Calculated properties

Al₃SbAs₂ [P3̄m1], P3m1 order with 33% unlike pairs / HSE06 / calculated bandgap 0.00 eV
ordered Cs₀.₅K₀.₅TaO₃ [Fm3̄m] / SevenNet-0 (machine-learned potential) / bulk modulus 187 GPa
LaLi₂KI₆ [R3] / MACE-MPA-0 (machine-learned potential) / C44 3.88 GPa / highest Γ-point phonon frequency of the simulation cell 184.7 cm^-1 / Hill-averaged Poisson ratio 0.350 / aggregate compressional wave velocity VP 2.158 km s⁻¹ / polycrystalline shear wave velocity 1.037 km s⁻¹ / θD^el 101.5 K
GaAcCaO₄ [I4mm] / r²SCAN+D3(BJ) / static dielectric constant κ 28.3
CrFr₂F₅ [P4/mmm] / r²SCAN+U / absolute value of the spin moment μS at the Cr site (SOC included) 2.39 Bohr magnetons
Nb₂ScMgN₄ [P2/m] / r2SCAN / EFG tensor eigenvalue Vzz for Mg -0.13 ×10²¹ V/m² / EFG asymmetry parameter η at the Mg site 0.56 / abs(CQ) for Mg 0.606 MHz / highest nuclear quadrupole resonance frequency of magnesium 0.172 MHz / EFG tensor eigenvalue Vzz for Sc 0.28 ×10²¹ V/m² / EFG asymmetry parameter η at the Sc site 0.09
LaYPdZn [F-43m] / PET-MAD-S 1.6 (machine-learned potential) / shear modulus (VRH average) 16.01 GPa / modulus of elasticity (Hill average) 44.26 GPa / C11 84.11 GPa / C12 52.20 GPa / C44 16.04 GPa / Hill-averaged Poisson ratio 0.383
RbCl(100) (Fm3̄m) grown on BaS(100) (Fm3̄m) / r²SCAN+rVV10 / work per unit area to separate the interface into two free surfaces 0.562 J m-2 / minimum distance across the interface d_min 3.24 Å / interfacial dipole shift -0.563 eV